{"formula": "Sr2MgAsP", "sg": "Cmc21", "xc": "r2SCAN+rVV10", "hull distance [meV per atom]": 0.0, "E_coh [eV per atom]": 3.73, "density ρ [g/cm^3]": 3.68}
{"formula": "NiPt6Cu", "sg": "P4/mmm", "xc": "r²SCAN", "magnetic moment [μB/atom]": 0.0}
{"formula": "Na6GaAs3", "sg": "P-1", "xc": "r²SCAN", "effective hole mass along a direction 4° from the a axis [m_e]": 1.2, "hole effective mass at 9° from the normal to the ac plane [m_e]": 2.5, "hole effective mass mh* normal to the (001) plane [m_e]": 37}
{"formula": "Sc6InS4", "sg": "Cmcm", "xc": "r²SCAN", "modulus of rigidity [GPa]": 50.5, "E-modulus [GPa]": 128, "Poisson's ratio (μ)": 0.27, "density ρ [g/cm^3]": 3.98, "K [GPa]": 92.4, "universal anisotropy": 0.47}
{"formula": "Ba2YAmO6", "sg": "Fm-3m", "xc": "r²SCAN", "shortest Am–O distance [Å]": 2.12, "shortest Y–O distance [Å]": 2.22, "shortest Ba–O distance [Å]": 3.07}
{"formula": "B1 AgCl", "case": "(100) surface", "xc": "r²SCAN", "surface formation energy [J m⁻²]": 0.2}
{"formula": "HgIn2ThI6", "sg": "R3", "xc": "r2SCAN+rVV10", "hull distance [meV per atom]": 91, "E_coh [eV per atom]": 2.93, "density ρ [g/cm^3]": 5.04, "formation energy with SOC [eV per atom]": -0.797}
{"formula": "Pb4Zn2Se5Te", "sg": "P-3m1", "xc": "PBEsol", "bulk modulus B0 [GPa]": 58}
{"formula": "MgZnGaAl2", "sg": "I4mm", "xc": "r²SCAN", "formation energy from the elements [eV per atom]": -0.1}
{"formula": "Ba3Sc4O9", "sg": "R-3", "xc": "GW (G0W0@r2SCAN)", "calculated VBM–CBM gap [eV]": 5.6}
{"formula": "Ag6SiO4(SO4)", "sg": "I4_1/amd", "xc": "HSE06+SOC", "undoped electrical conductivity over relaxation time along the a axis at 600 K [×10¹⁸ per Ω m s]": 0.00058, "undoped electrical conductivity over relaxation time along the a axis at 900 K [×10¹⁸ per Ω m s]": 0.019, "ratio of c-axis electrical conductivity to relaxation time at 600 K without doping [×10¹⁸ per Ω m s]": 0.00077, "ratio of c-axis electrical conductivity to relaxation time at 900 K without doping [×10¹⁸ per Ω m s]": 0.026}
{"formula": "Hf5Fe4Ga", "sg": "P4/mmm", "xc": "MACE-MPA-0 (machine-learned potential)", "lowest optical phonon frequency at Γ (imaginary shown as negative) [cm⁻¹]": 38.45}